1. monoclinic C12H8AgN5Te3 (space group #5): r²SCAN+D3(BJ) volume of the conventional unit cell (Z = 2) 828.4 Å³
2. stannite-type ZnCu2GeTe4: PBEsol volume of the conventional unit cell 424.8 Å³, number of formula units Z 2, volume per atom 26.55 Å³
3. monoclinic Ni3PdMn (space group #8): PBEsol volume of the conventional unit cell (10 atoms) 113.8 Å³, volume per atom 11.38 Å³
4. monoclinic In2GaB2AlAs6 (space group #8): LDA volume of the conventional unit cell 488.6 Å³, number of formula units Z 2, volume per atom 20.36 Å³